First-principles data

## wurtzite ZnO (P63mc), Ir on Zn's site
HSE06 results
mean energy of the phonons coupled to hole capture by a centre of charge +1: 42 meV
classical hole capture barrier (q = +1): 0.00 eV